DFT results

Task: estimate the r2SCAN+U result for CuMg30TiO32 (P4/mmm).
Answer: energy above hull 46 meV/atom and density 3.74 g/cm³

Task: estimate the r2SCAN with HSE06 band edges result for Li at an interstitial site (Li_i) in PdF4 (palladium(IV) fluoride) (Fdd2, orthorhombic) (assuming phase equilibrium with the bulk decomposition products) (remark: further charges may be stable).
Answer: formation energy with Fermi level in mid gap 0.36 eV

Task: estimate the r²SCAN result for LaYSi3 (Cmcm, orthorhombic).
Answer: bulk modulus 90 GPa

Q: What does r²SCAN give for HoNi2Si2 (I4/mmm)?
A: The states at the Fermi level is 0.60 per eV per atom.

Task: estimate the r²SCAN result for CaPt3B (P-6m2, hexagonal).
Answer: plasma frequency 3.98 eV, rms Fermi velocity 8.20 ×10⁵ m/s, resistivity times mean free path 26.5 ×10⁻¹⁶ Ω m², lowest plasma frequency 3.93 eV, highest plasma frequency 4.00 eV and resistivity times mean free path along best axis 25.8 ×10⁻¹⁶ Ω m²

Task: estimate the rev-vdW-DF2 result for Ca8Pt5Au (I-4).
Answer: density of states within about 0.4 eV of the Fermi level 0.392 states/eV per atom

Q: What does r2SCAN + SOC give for BaScIO6 (P312)?
A: The valence spin splitting is 0.00 meV and the conduction spin splitting is 0.00 meV.

Q: What does r²SCAN give for K2PtH4 (I4/mmm)?
A: The energy of formation is -0.49 eV/atom.

Task: estimate the r2SCAN+U result for CoSc2O4 (Fd-3m).
Answer: elastic constant (C11) 239 GPa, elastic constant (C12) 128 GPa and elastic constant (C44) 91.9 GPa

Task: estimate the r²SCAN result for BaSrBiSbO6 (P-1, triclinic).
Answer: elastic constant (C11) 210 GPa, elastic constant (C12) 109 GPa, elastic constant (C13) 93.7 GPa, elastic constant (C22) 206 GPa, elastic constant (C23) 77.6 GPa and elastic constant (C33) 222 GPa

Q: What does r2SCAN+U give for Mg2CoTa2O8 (C2/c) (at 300 K)?
A: The cubic forces at classical thermal displacements percent of harmonic is 15, the four phonon percent of heat carrying phonons scattering is 5 and the tunnelling percent of conductivity is 11.

Q: What does r²SCAN give for Hf3Cu4 (I4/mmm, tetragonal)?
A: The interband ε2 (3 eV) is 18 and the interband ε2 (5 eV) is 9.8.

Q: What does r²SCAN give for Mn2Co4B3 (Pmma, orthorhombic)?
A: The bulk modulus is 229 GPa.

Q: What does RS-DDH give for Zn2Mg2SeTe3 (R3m, rhombohedral) (uniaxially strained by +2% along [11-20], zero transverse strain)?
A: The computed smallest direct gap is 2.396 eV.

Q: What does r2SCAN+rVV10 give for C14H11NO3S (P-1, triclinic)?
A: The electron density of states mass is 8.8 m_e, the effective density of conduction states at 300 K is 6.5e+20 per cm³, the distance to the next conduction band is 0.01 eV, the hole mass is 14 m_e, the hole density of states mass is 11 m_e and the effective density of valence states at 300 K is 8.7e+20 per cm³.

Q: What does r2SCAN+U+rVV10 give for V3SeCl7 (Cm, monoclinic)?
A: The electron density of states mass is 10 m_e, the effective density of conduction states at 300 K is 8.3e+20 per cm³, the distance to the next conduction band of its spin is 0.01 eV, the hole mass is 6.0 m_e, the hole mass within layers is 15 m_e and the hole density of states mass is 5.3 m_e.

Task: estimate the LDA result for V5Ga2C3 (R-3m).
Answer: volume 10.7 Å³/atom

Q: What does r²SCAN give for CaTi2O4-type magnesium aluminium oxide (under biaxial strain of +1.2% in the (001) plane)?
A: The computed band gap is 6.00 eV.

Task: estimate the r²SCAN result for NbCoIrAl (F-43m, cubic).
Answer: sizes of spin moments (with spin-orbit coupling, Co) 1.73 μB, sizes of spin moments (with spin-orbit coupling, Ir) 0.19 μB and net spin moment (with spin-orbit coupling) 1.99 μB per formula unit

Task: estimate the r²SCAN result for amorphous Hf55Y45 oxide (remark: a learned potential made the glass).
Answer: static dielectric constant 20.130

Task: estimate the r²SCAN result for ScAl7 (Fm-3m).
Answer: bulk modulus 90 GPa

Q: What does r2SCAN+U+rVV10 shifted to the HSE06 gap give for CsWCl6 (cesium hexachlorotungstate(V)) (R-3, rhombohedral)?
A: The refractive index at long wavelengths is 2.09, the electronic permittivity is 4.37, the refractive index at 589 nm is 2.41, the birefringence at long wavelengths is 0.011, the birefringence at 589 nm is 0.115 and the onset of direct absorption at 1 per μm is 2.06 eV.

Q: What does r²SCAN give for Hf3Ti3CoTe2 (P-62m, hexagonal)?
A: The absorption of a small sphere in water (400 to 700 nm) is 14 μm²/μm³ and the absorption of a small sphere in water (700 to 1350 nm) is 4.0 μm²/μm³.

Task: estimate the LDA result for PtRu3 (Pm-3m, cubic).
Answer: lowest optical phonon at the zone centre (negative if imaginary) 137.7 cm⁻¹

Q: What does HSE06 give for BaV2O6·H2O (P2_12_12_1, orthorhombic)?
A: The computed least direct gap is 4.96 eV.

Q: What does r²SCAN give for YMg5Ni (Cmcm, orthorhombic)?
A: The states at the Fermi level is 0.47 per eV per atom.

Q: What does r2SCAN+rVV10 give for Sc2GeTe4 (R-3m, rhombohedral)?
A: The energy of formation is -0.97 eV/atom.

Q: What does r²SCAN give for Mn3C (trimanganese carbide) (P6_322, hexagonal)?
A: The resistivity times mean free path along worst axis is 24.9 ×10⁻¹⁶ Ω m².

Q: What does r2SCAN+rVV10 give for BiSc2O2 (I4/mmm, tetragonal)?
A: The shear modulus is 38 GPa and the Young's modulus is 101 GPa.

Q: What does r2SCAN with HSE06 band edges give for a Cl-on-O substitution (Cl_O) in calcium-ferrite-type CaCo2O4 (4c site (0.3, 0.25, 0.85), most favorable growth conditions for this defect) (remark: further charges may be stable)?
A: The formation energy with Fermi level at valence band top (charge +1) is 1.28 eV and the formation energy with Fermi level at valence band top (charge 0) is 3.71 eV.

Task: estimate the r²SCAN result for Rb3LiTl2F9 (P-3m1, trigonal).
Answer: reflectance (450 nm) 3 %, reflectance (550 nm) 5 %, reflectance (633 nm) 9 % and reflectance (650 nm) 9 %

Task: estimate the r2SCAN+rVV10 shifted to the HSE06 gap result for ScSbTe3 (Pnma, orthorhombic).
Answer: refractive index at long wavelengths 3.61, electronic permittivity 13.0, refractive index at 589 nm 4.82, birefringence at long wavelengths 0.181, birefringence at 589 nm 1.027 and onset of direct absorption at 1 per μm 1.33 eV